Simulation summary

At the r²SCAN level, Y2CoPt3Al4 [P-4m2] shows a plasma energy of 3.31 eV, a v_F,rms of 3.52 ×10⁵ m/s, a λ × ρ_0 of 17.4 ×10⁻¹⁶ Ω m², a ħω_p,min of 2.59 eV, an ω_p,max of 3.61 eV and a figure of merit ρλ along the optimal transport axis of 14.3 ×10⁻¹⁶ Ω m².

According to r²SCAN, Zr10AlSnSb4 [I422] has an electron occupation of the 4d subshell per zirconium atom of 3.2, an occupied Zr 4d band center relative to the Fermi level of -1.77 eV, an electron occupation of the 3p subshell per aluminum atom of 2.3, an occupied Al 3p band center relative to the Fermi level of -2.59 eV, an electron occupation of the 5s subshell per tin atom of 1.2 and an occupied Sn 5s band center relative to the Fermi level of -8.43 eV.